Simulation summary

Compound  Symmetry  Case  Theory  Sommerfeld constant [mJ/(mol K²)]
PtNi4  I4/m  -4.5% uniaxial strain along [110]  PBEsol+DMFT  70.20
Mo3AlGa2Sb3  Fmm2  -  PBEsol+DMFT  3.024
TiGaSi  Cmcm  (001) biaxial strain, ε_∥ = +2.4%, ε_⊥ = 0  PBEsol+DMFT  4.302
Fe₂CoAl₂Ga₂  Fmmm  (001) in-plane biaxial strain of -3%  PBEsol+DMFT  7.161
Co₂TaSi₂  I4/mmm  -  PBEsol+DMFT  5.940
CsCl-type RhZn (110)  -  14.7 Å thick film  PBEsol+DMFT  3.492
Hf₂V₂C₃N  Pmmm  -  PBEsol+DMFT  8.760
ZrTi₂AgN  P4/mmm  +1% uniaxial deformation along [110]  PBEsol+DMFT  15.085
ReCoGe  P6̄2m  -  PBEsol+DMFT  8.802
Ti2FeIr  Fm-3m  (110) surface, 4.3 Å film  PBEsol+DMFT  12.832
L12 PtPd₃  -  -  PBEsol+DMFT  17.008
Nb₂Ru  I4/mmm  -  PBEsol+DMFT  8.229
MnNi₃Se₂S₂  Cmm2  -  PBEsol+DMFT  9.928
V5C3P2  R-3m  -  PBEsol+DMFT  17.49
NbMoPt₆  P4/mmm  -  PBEsol+DMFT  42.616
Zr3NiGe2Si2  Pmm2  -  PBEsol+DMFT  6.680
MnCo₇  Fm3̄m  at 6 gigapascals  PBEsol+DMFT  86.56
Sc₂TiO  P6₃/mmc  same cell size and shape as Sc₂ZrO  PBEsol+DMFT  13.328
NbIrCuAl  F4̄3m  -  PBEsol+DMFT  0.520
BaYTi₂O₆  P4/mmm  -  PBEsol+DMFT  11.46
TiRu₂In  Fm3̄m  -  PBEsol+DMFT  11.104
TiV3C2P2  P3m1  -  PBEsol+DMFT  8.392
Ti₄CN₂  I4/mmm  -  PBEsol+DMFT  13.230
La2TiZnAs2O2  P-4m2  +1.5% uniaxial strain along [100]  PBEsol+DMFT  13.640
MgZrNi  P6̄2m  -  PBEsol+DMFT  5.847
Hf₂MoN  Immm  -  PBEsol+DMFT  6.496
Ti₂NbCu₁₂  I4/m  at 15 gigapascals  PBEsol+DMFT  24.13
Hf₃MoRu₂  P4/mmm  -  PBEsol+DMFT  10.464
BaTiRuAs₂  I4̄m2  -  PBEsol+DMFT  7.610
Li5Ni  P-62m  -  PBEsol+DMFT  6.258
Co₂PtNi  Pmmm  -  PBEsol+DMFT  77.44
TaMn₂Ga  P4/mmm  (001) in-plane biaxial strain of +1.2%  PBEsol+DMFT  37.792